Calculated properties

According to r²SCAN+rVV10 with HSE06 band edges, Te₂O₅(001) on monoclinic HfO₂(101̄) has a valence band lineup (film measured from the substrate) of -0.415 eV and a conduction band lineup (film measured from the substrate) of -2.75 eV. At the r²SCAN level, the lanthanum rhodium tin phosphide LaRh₂SnP [P4/nmm, tetragonal] shows a Fermi-level density of states of 0.38 per eV per atom. At the r²SCAN+U level, the lithium nickel chloride Li₂NiCl₄ [Cmmm, orthorhombic] shows a TN of 13 K, a mean-field ordering temperature of 27 K, a paramagnetic Curie temperature θp of 13 K, a bandwidth of spin-wave excitations of 15 meV, a maximum magnon propagation speed of 1.5 km/s and a minimum spin-wave velocity of 0.74 km/s. At the HSE06 + spin-orbit coupling level, conduction-band electrons in half-Heusler SnPdHf shows a Seebeck coefficient α for a doping density of 1e+18/cm³ at 600 K of -421 uV/K, a Seebeck coefficient α for a doping density of 1e+19/cm³ at 600 K of -410 uV/K, a Seebeck coefficient α for a doping density of 1e+20/cm³ at 600 K of -222 uV/K and a Seebeck coefficient α for a doping density of 1e+21/cm³ at 600 K of -74 uV/K. According to r²SCAN+rVV10, the (010) surface plane of GaAgSeS [Cc, monoclinic] has a surface electron affinity χ from a semilocal functional of 4.52 eV and a surface ionization energy (IE) calculated with a semilocal XC functional of 5.79 eV. According to HISS, the (11-20) surface of ScCuOS [R-3m] (3.6 Å film) has a calculated Eg of 2.9 eV. At the r²SCAN + spin-orbit coupling level, p-type conduction in In₂Ag₂Se₃S [C2, monoclinic] (remark: The undoped crystal's own electrons and holes change the coefficient by 10 μV/K or more up to 10¹⁸ per cm³ at 600 K and up to 10¹⁹ at 900 K, and the second set's often at heavier doping and lower temperature too. Those values, of which some even have their sign reversed, hang on the gap, and on giving electrons and holes the same relaxation time. r2SCAN usually makes a gap too narrow. HSE06 gives these bands a gap of 1.15 eV) shows a (S²σ/τ)_max at room temperature subject to abs(S) ≥ 100 μV/K of 6.8 ×10¹⁰ W/(m K² s). At the r²SCAN level, the Zr-Zn compound Zr₃Zn [Pm3̄n, cubic] shows a CIELAB lightness of 83, an a* of 5, a yellowness (b*) of -3 and a chroma in the CIE L*a*b* colour space of 5.